r2SCAN+rVV10 run on PbCa2Cl6 (Immm) finished: net magnetic moment = 0.00 μB per formula unit
PBEsol run on Al5Ni2Nd (Immm) (remark: other calculations of this phase find no net moment) finished: net magnetic moment = 3.45 μB per formula unit
r2SCAN+D4 run on YAsTe (Pnma) finished: net magnetic moment = 0.00 μB per formula unit
r2SCAN+rVV10 run on Mn2Li2OSe2 (I4/mmm) finished: net magnetic moment = 0.00 μB per formula unit